Compound  Space group  Method  Result
AgAu3Zn2  Cmmm  r²SCAN  maximum ρλ over the transport axes 11.2 ×10⁻¹⁶ Ω m²
Pd2PtZn9  No. 2  r²SCAN  maximum ρλ over the transport axes 18.4 ×10⁻¹⁶ Ω m²
SrNi2Ir  R3m  r²SCAN  maximum ρλ over the transport axes 139 ×10⁻¹⁶ Ω m²; current spin polarization 90 %
SrPt2InSn  No. 11  r²SCAN  maximum ρλ over the transport axes 42.4 ×10⁻¹⁶ Ω m²
V7Al  No. 166  r²SCAN  maximum ρλ over the transport axes 9.52 ×10⁻¹⁶ Ω m²; current spin polarization 8 %
La2AgZn4Al3  P-4m2  r²SCAN  maximum ρλ over the transport axes 21.3 ×10⁻¹⁶ Ω m²
Zr2AgGa2  No. 127  r²SCAN  maximum ρλ over the transport axes 29.1 ×10⁻¹⁶ Ω m²
Zr4RhZn  No. 97  r²SCAN  maximum ρλ over the transport axes 24.8 ×10⁻¹⁶ Ω m²
Ag5Ga4Sn  No. 12  r²SCAN  maximum ρλ over the transport axes 17.2 ×10⁻¹⁶ Ω m²
HfNi4Al8  No. 139  r²SCAN  maximum ρλ over the transport axes 15.3 ×10⁻¹⁶ Ω m²
Ti4NiInN2  No. 187  r²SCAN  maximum ρλ over the transport axes 62.9 ×10⁻¹⁶ Ω m²; current spin polarization 2 %
Nb2NiB3  Fmmm  r²SCAN  maximum ρλ over the transport axes 28.4 ×10⁻¹⁶ Ω m²
Ti3NS3  No. 11  r²SCAN  maximum ρλ over the transport axes 161 ×10⁻¹⁶ Ω m²
Ba2SrPd2  No. 71  r²SCAN  maximum ρλ over the transport axes 46.5 ×10⁻¹⁶ Ω m²
PbPd2O4  No. 88  r²SCAN  maximum ρλ over the transport axes 47.5 ×10⁻¹⁶ Ω m²
CaMgPtSn  No. 36  r²SCAN  maximum ρλ over the transport axes 25.0 ×10⁻¹⁶ Ω m²